DFT results

At the r2SCAN+rVV10, for the best-conducting or the mean polarisation level, CaAs (P63/mmc) (remark: above a zero of ε1 at 4.34 eV that is too damped to count) shows an energy of the lowest plasmon for the best-conducting or the mean polarisation of 6.62 eV.

According to PBEsol, for the best-conducting or the mean polarisation, Ba4Mo8N17 (P312) (wavelength: 555, thickness: 200) (remark: above a zero of ε1 at 0.24 eV that is too damped to count) has an energy of the lowest plasmon for the best-conducting or the mean polarisation of 12.06 eV.

At the PBE, for the best-conducting or the mean polarisation level, Na3Be4As4 (P-6m2) (wavelength: 1550, thickness: 10) shows an energy of the lowest plasmon for the best-conducting or the mean polarisation of 1.16 eV.

At the r2SCAN+rVV10, for the best-conducting or the mean polarisation level, Na5Bi4 (I4/mmm) shows an energy of the lowest plasmon for the best-conducting or the mean polarisation of 3.98 eV.

According to PBEsol, for the best-conducting or the mean polarisation, CaPt3P (P4/nmm) (wavelength: 800, thickness: 10) has an energy of the lowest plasmon for the best-conducting or the mean polarisation of 13.36 eV.

At the r2SCAN, for the best-conducting or the mean polarisation level, KCu2Se2 (I4/mmm) shows an energy of the lowest plasmon for the best-conducting or the mean polarisation of 1.47 eV.

According to PBEsol, for the best-conducting or the mean polarisation, CaMg3Pd2 (P6/mmm) (wavelength: 532, thickness: 10) has an energy of the lowest plasmon for the best-conducting or the mean polarisation of 7.11 eV.

At the r2SCAN, for the best-conducting or the mean polarisation level, Li3CuZn5 (P-3m1) shows an energy of the lowest plasmon for the best-conducting or the mean polarisation of 11.89 eV.